DFT results

We ran r²SCANh on Mg8Hg7Zn16GeS32 (P-42m) and found that its conventional cell volume (Z = 1) is 1395 Å³.
When MoSe3 (Imma) is calculated with GGA-PBEsol, the unit cell volume (16 atoms) is 354.0 Å³.
We ran PET-OMAD-S (machine-learned potential) on SrPt4Sn (F-43m) and found that its cell volume (Z = 4) is 445.7 Å³.
We ran r²SCAN+rVV10 on BaMo2O6 (Fm-3m) and found that its cell volume V is 477.4 Å³ and its number of atoms in the cell is 36.
When Be2SeS (P-4m2) is calculated with HSE, the unit cell volume is 62.48 Å³ and the number of atoms in the cell is 4.
When Heusler SnNi2Lu (Fm-3m) is calculated with r²SCAN+rVV10, the conventional cell volume is 251.8 Å³ and the number of formula units Z is 4.
When Mo2V5 (R-3m) is calculated with GGA-PBEsol, the volume of the conventional unit cell (hexagonal axes, Z = 3) is 284.8 Å³ and the volume per atom is 13.56 Å³.
We ran PET-MAD-S 1.6 (machine-learned potential) on InSc2N3 (P-3m1) and found that its cell volume V is 70.17 Å³ and its number of atoms in the cell is 6.